Simulation summary

## Nowotny chimney-ladder Mn15Si26
optB88-vdW results
lattice constant a: 5.506 Å
lattice constant c: 65.365 Å
experimental value: a = 5.525 Å (298 K)

## PdAuSb in #216
r2SCAN meta-GGA results
remark: without LO-TO splitting
top optical phonon: 152 cm⁻¹

## Th2RbSe6 in #71
r2SCAN+rVV10 results
band centre from the Fermi level (filled shells, Se 4p): -2.77 eV

## HgCuSI in #33
HSE06 hybrid DFT results
calculated least direct gap: 1.80 eV
calculated band gap with spin-orbit coupling: 1.74 eV
calculated least direct gap with spin-orbit coupling: 1.74 eV